Calculated properties

Within PBEsol, quasi-harmonic to first order, at constant pressure, with the electrons' part, if any, NiSi₃P₃ (Imm2, no. 44) is found to have a heat capacity at constant pressure at 300 K by PBEsol of 144.9 J/(mol K).

La₃Po₄ (I-43d, no. 220) was studied in PBEsol, quasi-harmonic to first order, at constant pressure, with the electrons' part, if any, where its heat capacity at constant pressure at 300 K by PBEsol equals 181.3 J/(mol K).